Pt4Ag3 (Cm); r2SCAN; E_hull 84 meV atom⁻¹; atomisation energy per atom 4.46 eV per atom; N(EF) 0.76 per eV per atom; unrenormalized Sommerfeld coefficient γ0 12.60 mJ/(mol K²); mass density 16.4 g/cm^3; SOC-corrected formation energy 0.028 eV per atom
HfZr3Co4 (Pmmm); r2SCAN; E_hull 2 meV atom⁻¹; atomisation energy per atom 5.63 eV per atom; N(EF) 0.50 per eV per atom; unrenormalized Sommerfeld coefficient γ0 9.44 mJ/(mol K²); mass density 8.72 g/cm^3; SOC-corrected formation energy -0.343 eV per atom
Ba2Pt3Sn4Ge (P-4m2); r2SCAN; E_hull 40 meV atom⁻¹; atomisation energy per atom 4.56 eV per atom; N(EF) 0.43 per eV per atom; unrenormalized Sommerfeld coefficient γ0 10.2 mJ/(mol K²); mass density 9.44 g/cm^3; SOC-corrected formation energy -0.735 eV per atom
TaPt6Ag (P4/mmm); r2SCAN; E_hull 0.0 meV atom⁻¹; atomisation energy per atom 6.07 eV per atom; N(EF) 0.74 per eV per atom; unrenormalized Sommerfeld coefficient γ0 13.92 mJ/(mol K²); mass density 19.41 g/cm^3; SOC-corrected formation energy -0.438 eV per atom
Sr2Eu(BO3)2 (C2/m); r2SCAN; E_hull 52 meV atom⁻¹; atomisation energy per atom 6.23 eV per atom; N(EF) 0.12 per eV per atom; unrenormalized Sommerfeld coefficient γ0 3.0 mJ/(mol K²); mass density 5.06 g/cm^3
BiCu3Se4 (I-42m); r2SCAN; E_hull 38 meV atom⁻¹; atomisation energy per atom 3.24 eV per atom; N(EF) 0.56 per eV per atom; unrenormalized Sommerfeld coefficient γ0 10.64 mJ/(mol K²); mass density 6.36 g/cm^3; SOC-corrected formation energy -0.210 eV per atom
Sc3Sb2P (Fddd); r2SCAN; E_hull 40 meV atom⁻¹; atomisation energy per atom 4.70 eV per atom; N(EF) 0.15 per eV per atom; unrenormalized Sommerfeld coefficient γ0 2.10 mJ/(mol K²); mass density 4.91 g/cm^3; SOC-corrected formation energy -1.272 eV per atom
RhRuSe4 (P21/c); r2SCAN; E_hull 38 meV atom⁻¹; atomisation energy per atom 4.12 eV per atom; N(EF) 0.55 per eV per atom; unrenormalized Sommerfeld coefficient γ0 7.80 mJ/(mol K²); mass density 7.97 g/cm^3